Simulation summary

HSE06 + SOC predicts that Al5P3Se3 [Pmm2, #25] has an intrinsic Sbb(900 K) of -1064 μV/K and a Seebeck tensor component Scc at 900 K without doping of -902 μV/K.
r2SCAN + SOC gives Al2GaSb3 [Cc, #9] (remark: The undoped crystal's own electrons and holes change the coefficient by 10 μV/K or more up to 10¹⁸ per cm³ at 900 K, and the second set's often at heavier doping and lower temperature too. Those values hang on the gap, and on giving electrons and holes the same relaxation time. r2SCAN usually makes a gap too narrow. HSE06 gives these bands a gap of 1.35 eV) a thermopower S (undoped, best-conducting direction, 600 K) of -307 μV/K, a thermopower S (undoped, best-conducting direction, 900 K) of -216 μV/K, an intrinsic Seebeck coefficient along the second most conductive axis at 600 K of -76 μV/K, an intrinsic Seebeck coefficient along the second most conductive axis at 900 K of -67 μV/K, an intrinsic thermopower along the third most conductive direction at 600 K of -109 μV/K and an intrinsic thermopower along the third most conductive direction at 900 K of -62 μV/K.
r2SCAN + SOC predicts that AlCdSbSe [R3m, #160] (remark: The undoped crystal's own electrons and holes change the coefficient by 10 μV/K or more up to 10¹⁸ per cm³ at 900 K, and the second set's often at heavier doping and lower temperature too. Those values hang on the gap, and on giving electrons and holes the same relaxation time. r2SCAN usually makes a gap too narrow. HSE06 gives these bands a gap of 1.06 eV) has a S (undoped, 600 K) of -276 μV/K and a S (undoped, 900 K) of -214 μV/K.
r2SCAN + SOC gives Sn2As2Te5 [P-3m1] (remark: The undoped crystal's own electrons and holes change the coefficient by 10 μV/K or more up to 10¹⁹ per cm³ at 300 K, up to 10²⁰ at 600 K and up to 10²⁰ at 900 K, and the second set's often at heavier doping and lower temperature too. Those values hang on the gap, and on giving electrons and holes the same relaxation time. r2SCAN usually makes a gap too narrow) a S (undoped, 300 K) of 134 μV/K and a S (undoped, 600 K) of 87 μV/K.
HSE06 + SOC gives antiperovskite CInY3 a S (undoped, 300 K) of -37 μV/K, a S (undoped, 600 K) of -32 μV/K and a S (undoped, 900 K) of -21 μV/K.
r2SCAN + SOC predicts that ordered Ba1.5Sr0.5Ge [Ibam, #72] (remark: The undoped crystal's own electrons and holes change the coefficient by 10 μV/K or more up to 10¹⁹ per cm³ at 300 K, up to 10¹⁹ at 600 K and up to 10²⁰ at 900 K, and the second set's often at heavier doping and lower temperature too. Those values, of which some even have their sign reversed, hang on the gap, and on giving electrons and holes the same relaxation time. r2SCAN usually makes a gap too narrow. HSE06 gives these bands a gap of 0.24 eV) has a Seebeck tensor component Scc at 300 K without doping of -122 μV/K, a Seebeck tensor component Scc at 600 K without doping of -65 μV/K and a Seebeck tensor component Scc at 900 K without doping of -33 μV/K.
r2SCAN + SOC predicts that Cu2In2TeS3 [C2] (remark: The undoped crystal's own electrons and holes change the coefficient by 10 μV/K or more up to 10¹⁹ per cm³ at 600 K and up to 10²⁰ at 900 K, and the second set's often at heavier doping and lower temperature too. Those values, of which some even have their sign reversed, hang on the gap, and on giving electrons and holes the same relaxation time. r2SCAN usually makes a gap too narrow. HSE06 gives these bands a gap of 1.01 eV) has a thermopower S (undoped, best-conducting direction, 300 K) of -442 μV/K, a thermopower S (undoped, best-conducting direction, 600 K) of -203 μV/K, a thermopower S (undoped, best-conducting direction, 900 K) of -134 μV/K, an intrinsic Seebeck coefficient along the second most conductive axis at 300 K of -412 μV/K, an intrinsic Seebeck coefficient along the second most conductive axis at 600 K of -196 μV/K and an intrinsic Seebeck coefficient along the second most conductive axis at 900 K of -132 μV/K.
HSE06 + SOC gives GeTe4Zr [Cmc21, #36] a Seebeck tensor component Scc at 300 K without doping of 272 μV/K, a Seebeck tensor component Scc at 600 K without doping of 126 μV/K and a Seebeck tensor component Scc at 900 K without doping of 70 μV/K.
HSE06 + SOC gives Ag2GeSTe2 [Cmc21, #36] a Seebeck coefficient along a at zero doping and T = 600 K of -153 μV/K, a Seebeck coefficient along a at zero doping and T = 900 K of -15 μV/K, an intrinsic Sbb(600 K) of -393 μV/K, an intrinsic Sbb(900 K) of -200 μV/K, a Seebeck tensor component Scc at 600 K without doping of -459 μV/K and a Seebeck tensor component Scc at 900 K without doping of -274 μV/K.
r2SCAN + SOC gives YSc5N6 [C2/m] (remark: The undoped crystal's own electrons and holes change the coefficient by 10 μV/K or more up to 10¹⁹ per cm³ at 600 K and up to 10²⁰ at 900 K, and the second set's often at heavier doping and lower temperature too. Those values, of which some even have their sign reversed, hang on the gap, and on giving electrons and holes the same relaxation time. r2SCAN usually makes a gap too narrow. HSE06 gives these bands a gap of 0.94 eV) a S (undoped, 300 K) of -257 μV/K, a S (undoped, 600 K) of -138 μV/K and a S (undoped, 900 K) of -100 μV/K.
HSE06 + SOC predicts that OsSbSe [P21/c] has a S (undoped, 900 K) of 144 μV/K.
r2SCAN + SOC gives TlCuZrS3 [Cmcm] (remark: The undoped crystal's own electrons and holes change the coefficient by 10 μV/K or more up to 10¹⁹ per cm³ at 900 K, and the second set's often at heavier doping and lower temperature too. Those values hang on the gap, and on giving electrons and holes the same relaxation time. r2SCAN usually makes a gap too narrow) a S (undoped, 600 K) of 11 μV/K and a S (undoped, 900 K) of -22 μV/K.